P63/mmc NiSb(0001) on P-3m1 La2O3(0001) was studied in r²SCAN+rVV10 with HSE06 band edges (remark: this method failed a lab check: a barrier's change between two metals on one substrate), where its Schottky barrier Φn equals 1.70 eV and its Schottky barrier Φp equals 3.57 eV.
mullite-type PbAlO(BO3) was studied in revPBE, where its isotropic shear modulus equals 41.3 GPa, its aggregate Young's modulus equals 102 GPa, its isotropic Poisson's ratio equals 0.237, its c11 equals 63.1 GPa, its c12 equals 27.4 GPa and its c13 equals 61.0 GPa.
Within DFT (r2SCAN), an Au5Sn contact to AlN(000-1) is found to have an energy per unit interface area of 1.38 J m⁻².
Within DFT (r2SCAN), Mn3Co4Sb [#139] is found to have an imaginary part of the interband dielectric function at 0.5 eV of 54, an imaginary part of the interband dielectric function at 0.75 eV of 27, an imaginary part of the interband dielectric function at 1 eV of 18, an imaginary part of the interband dielectric function at 1.25 eV of 15, an imaginary part of the interband dielectric function at 1.5 eV of 12 and an imaginary part of the interband dielectric function at 2 eV of 11.
Within r²SCAN with HSE06 band edges, a barium substitutional on rubidium (Ba_Rb) in RbTmO2 [#166] (in the growth environment that most promotes this defect) (remark: further charges may be stable) is found to have a midgap formation energy of 0.00 eV.
Holes in AgBiIn4S8 [#160] was studied in r²SCAN+SOC (remark: The undoped crystal's own electrons and holes change the coefficient by 10 μV/K or more up to 10¹⁸ per cm³ at 300 K, up to 10¹⁹ at 600 K and up to 10²⁰ at 900 K, and the second set's often at heavier doping and lower temperature too. Those values, of which some even have their sign reversed, hang on the gap, and on giving electrons and holes the same relaxation time. r2SCAN usually makes a gap too narrow. HSE06 gives these bands a gap of 0.66 eV), where its S at carrier concentration 1e+18 cm⁻³ and T = 300 K equals 650 uV/K, its S at carrier concentration 1e+19 cm⁻³ and T = 300 K equals 473 uV/K, its S at carrier concentration 1e+20 cm⁻³ and T = 300 K equals 274 uV/K and its S at carrier concentration 1e+21 cm⁻³ and T = 300 K equals 74 uV/K.
ZnSiF6 [R-3] (at 600 K) was studied in DFT (r2SCAN), where its a-axis lattice thermal conductivity of a single 100 nm grain equals 2.1 W/m-K, its b-axis lattice thermal conductivity of a single 100 nm grain equals 2.1 W/m-K and its κL ∥ c (within one 100 nm grain) equals 2.6 W/m-K.
Within DFT (r2SCAN), HoWO4Cl [#12] is found to have an εs of 8.6.
Cs2GeS4 [#12] was studied in r²SCAN+rVV10, where its ∂Eg/∂p equals -91.5 meV/GPa, its calculated ∂Eg/∂(ln V) equals 1.66 eV, its calculated logarithmic volume derivative of the minimum direct bandgap equals 1.56 eV and its B equals 18.1 GPa.
C19H10AuClF4NPS [#2] was studied in r²SCAN+rVV10, where its chlorine 3p occupation number per atom equals 5.6, its occupied Cl 3p band centre relative to the VBM equals -1.26 eV, its fluorine 2p occupation number per atom equals 5.2 and its occupied F 2p band centre relative to the VBM equals -6.20 eV.
LaNiAuAl5 [Imm2] was studied in DFT (r2SCAN), where its gold 5d occupation number per atom equals 9.5, its normalized first moment of the occupied Au 5d projected density of states about EF equals -6.49 eV, its aluminum 3p occupation number per atom equals 2.2 and its normalized first moment of the occupied Al 3p projected density of states about EF equals -3.75 eV.
Within DFT (r2SCAN), Sc3Co2In3 [Immm] is found to have a second-order elastic constant C44 of 56.8 GPa, a second-order elastic constant C55 of 59.8 GPa and a second-order elastic constant C66 of 58.6 GPa.
Mo4Pd3 [#139] (NM calculation) was studied in DFT (r2SCAN), where its mass per unit volume equals 10.98 g/cc, its cohesive energy per atom equals 4.94 eV atom⁻¹ and its density of states at the Fermi level equals 0.727 per eV per atom.
NbCo3 [P63mc] was studied in DFT-PBE, where its unit cell dimension a equals 4.710 angstrom and its unit-cell edge length c equals 15.453 angstrom.
BaLu2O4 [#63] (600 K) was studied in DFT (r2SCAN), where its frequency at 50% cumulative lattice thermal conductivity for 100 nm grains equals 85 cm-1 and its frequency at 90% cumulative lattice thermal conductivity for 100 nm grains equals 174 cm-1.
CuRhSnS4 [#74] was studied in DFT (r2SCAN), where its copper 3d occupation number per atom equals 9.7, its occupied Cu 3d band centre relative to the VBM equals -1.75 eV, its rhodium 4d occupation number per atom equals 7.8, its occupied Rh 4d band centre relative to the VBM equals -2.72 eV, its tin 5s occupation number per atom equals 1.2 and its occupied Sn 5s band centre relative to the VBM equals -8.09 eV.
ZrNbN [#129] was studied in DFT (r2SCAN), where its bulk modulus equals 208 GPa.
A (110) slab of rocksalt tantalum carbide [#225] (terminated by a half-occupied layer of TaC over TaC) was studied in DFT (r2SCAN), where its vacuum work function equals 3.75 eV. In experiments on TaC (Fm-3m), the work function is 3.8 eV.
A (010) slab of Pb3S2Se [#71] (12.0 Å thin film) was studied in DFT (r2SCAN), where its calculated energy gap equals 1.60 eV.
Holes in Ba3SrSn2 [Ibam] was studied in r²SCAN+SOC (remark: The undoped crystal's own electrons and holes change the coefficient by 10 μV/K or more up to 10¹⁸ per cm³ at 300 K, up to 10¹⁹ at 600 K and up to 10²⁰ at 900 K, and the second set's often at heavier doping and lower temperature too. Those values hang on the gap, and on giving electrons and holes the same relaxation time. r2SCAN usually makes a gap too narrow), where its S at carrier concentration 1e+18 cm⁻³ and T = 300 K equals 277 uV/K, its S at carrier concentration 1e+19 cm⁻³ and T = 300 K equals 165 uV/K, its S at carrier concentration 1e+20 cm⁻³ and T = 300 K equals 78 uV/K and its S at carrier concentration 1e+21 cm⁻³ and T = 300 K equals 27 uV/K.
Within DFT (r2SCAN), CuZn2SeO6 [#15] is found to have a magnetic moment per atom of 0.00 Bohr magnetons per atom.
Within r²SCAN+SOC, conduction electrons in Ba2MgBiSb [#36] (remark: The undoped crystal's own electrons and holes change the coefficient by 10 μV/K or more up to 10¹⁸ per cm³ at 900 K, and the second set's often at heavier doping and lower temperature too. Those values hang on the gap, and on giving electrons and holes the same relaxation time. r2SCAN usually makes a gap too narrow. HSE06 gives these bands a gap of 0.82 eV) is found to have a maximum S²σ/τ at room temperature of 3.5 ×10¹⁰ W/(m K² s), a maximum S²σ/τ at 600 K of 10 ×10¹⁰ W/(m K² s) and a maximum S²σ/τ at 900 K of 19 ×10¹⁰ W/(m K² s).
Within r²SCAN+rVV10, non-crystalline Te0.67Ge0.25Ga0.08 (remark: a learned potential made the glass) is found to have an isochoric specific heat capacity from harmonic phonons at 500 K of 0.226 J/g·K and an isochoric specific heat capacity from harmonic phonons at 600 K of 0.227 J/g·K.
Within HSE06 with r²SCAN's spin-orbit shift, 1L-LaOBr/1L-MoSe2 is found to have a calculated band gap of MoSe2 of 1.79 eV and a calculated band gap of LaOBr of 5.54 eV.
Within DFT (r2SCAN), HfAl4C4 [#164] (600 K) is found to have a median mean free path (MFP) of heat-conducting phonons of 10 nm, a median group velocity of heat-carrying phonons of 3.4 km/s and a median lifetime of heat-carrying phonons of 3.7 ps.
Within DFT (r2SCAN), TiNbC2 [#123] is found to have an electron-phonon coupling parameter λep of 0.57, a percentage of the electron-phonon coupling constant λ from the three lowest branches of 42 %, a Tc of 4.8 K, a superconducting Tc from anisotropic theory of 5.5 K, a McMillan Tc of 5.6 K and an Allen–Dynes Tc of 5.7 K.
C20H16Cl2O4S2 [P-1] was studied in r²SCAN+rVV10 shifted to the HSE06 gap, where its refractive index in the long-wavelength limit equals 1.83, its ion-clamped dielectric constant equals 3.37, its refractive index at a wavelength of 589 nm equals 1.89, its long-wavelength Δn equals 0.235, its birefringence at 589 nm equals 0.270 and its V-number equals 20.
Within r²SCAN+SOC, CsPdCl3 [Ibam] (remark: The undoped crystal's own electrons and holes change the coefficient by 10 μV/K or more up to 10¹⁸ per cm³ at 900 K, and the second set's often at heavier doping and lower temperature too. Those values hang on the gap, and on giving electrons and holes the same relaxation time. r2SCAN usually makes a gap too narrow. HSE06 gives these bands a gap of 3.05 eV; The holes are so heavy that they may hop rather than move in bands, which the calculation assumes) is found to have an undoped thermopower at 900 K with ∇T along a of -830 uV/K and a Sb (undoped, 900 K) of -842 uV/K.
Ti4Co7Si6 [#229] was studied in DFT (r2SCAN), where its atomic volume equals 12.1 A^3/atom.
Within DFT (r2SCAN), CaLaAlO4 [#107] is found to have an electric field gradient (EFG) Vzz at calcium nuclei of -2.33 ×10²¹ V/m², a Ca quadrupolar asymmetry parameter ηQ of 0.00, a Ca quadrupolar coupling constant CQ (absolute value) of 2.30 MHz, a highest pure quadrupole resonance frequency of calcium of 0.493 MHz, an electric field gradient (EFG) Vzz at lanthanum nuclei of -12.5 ×10²¹ V/m² and a La quadrupolar asymmetry parameter ηQ of 0.00.
Sc2PtAlS [#129] was studied in DFT (r2SCAN), where its worst-axis ρ0λ equals 59.1 ×10⁻¹⁶ Ω m².
ZrPtAu [#107] was studied in DFT (r2SCAN), where its optical reflectivity R at 450 nm equals 44 %, its optical reflectivity R at 550 nm equals 45 %, its optical reflectivity R at 633 nm equals 41 % and its optical reflectivity R at 650 nm equals 40 %.